crystal & symmetry & functional & result \\
\hline
C15H13Cl4N3Zn & Imm2 & r2SCAN+rVV10 & effective mass of holes in the a direction 0.50 mₑ \\
PdF4 & P212121 & r²SCAN & m*h,b 4.0 mₑ; effective mass of holes in the a direction 10 mₑ; c-axis hole mass mh,c 16 mₑ \\
AgAuGa2Te4 & I-4 & r2SCAN+rVV10 & ab-plane hole mass 0.43 mₑ; c-axis hole mass mh,c 0.19 mₑ \\
KErSnI6 & P312 & r2SCAN+rVV10 & ab-plane hole mass 3.9 mₑ; c-axis hole mass mh,c 2.5 mₑ \\
Rb2KHoF6 & P21/c & r²SCAN & m*h,b 29 mₑ \\
Ca2BiMnO6 & Cmc21 & r2SCAN+U & c-axis hole mass mh,c 1.8 mₑ; m*h,b 4.9 mₑ; effective mass of holes in the a direction 12 mₑ \\
BaCrF5 & P212121 & r2SCAN+U & m*h,b 16 mₑ \\
LaP6N12H4 & Aem2 & r²SCAN & c-axis hole mass mh,c 1.4 mₑ; m*h,b 3.8 mₑ; effective mass of holes in the a direction 14 mₑ \\